Calculated properties

crystal, space group, functional, result
NaYbSO4F, "C2/c, monoclinic", r2SCAN, volume of the conventional unit cell 463.4 Å³; number of atoms in the cell 32
InTi8, "I4/mmm, tetragonal", r2SCAN, unit-cell volume (18 atoms) 319.0 Å³